DFT results

Ca2Au2In3 (C2/m) by r²SCAN → unscreened free-electron (Drude) plasma energy 5.18 eV, minimum unscreened plasma energy over polarizations 4.27 eV, lowest bulk plasmon energy 10.80 eV, localized surface plasmon resonance quality factor −ε$_{1}$/ε$_{2}$ at 633 nm 0.78, solar energy absorption of an opaque layer 31 %, luminous transmittance T$_{lum}$ for a 10 nm thin film 29 %
MgZrP$_{2}$ (R$\bar{3}$m, rhombohedral) by r²SCAN → unscreened free-electron (Drude) plasma energy 2.50 eV, minimum unscreened plasma energy over polarizations 2.32 eV, lowest bulk plasmon energy 0.58 eV, width of the transparency window above the plasmon 0.35 eV, localized surface plasmon resonance quality factor −ε$_{1}$/ε$_{2}$ at 633 nm 0.22, solar energy absorption of an opaque layer 57 %